Calculated properties

Cu2BeGeTe4 in I-4 / hybrid DFT (HSE06) / calculated electronic band gap 0.7 eV
chalcopyrite BeGeN2 / DFT (r2SCAN) / max. thickness-shear k² 0.1 % / largest effective e_31 of a substrate-clamped film 0.11 C/m2 / max. energy harvesting FoM 0.1 GPa
PbAlIO6 in P312 / DFT (r2SCAN) / minimum I–O interatomic distance 1.89 angstrom / minimum Al–O interatomic distance 1.91 angstrom / minimum Pb–O interatomic distance 2.56 angstrom
intermetallic La2Pt2Au in P4/mbm / DFT (r2SCAN) / electric field gradient V_zz at La -5.65 ×10²¹ V/m² / absolute value of the nuclear quadrupole coupling constant of lanthanum 28.2 MHz / highest La NQR frequency 5.66 MHz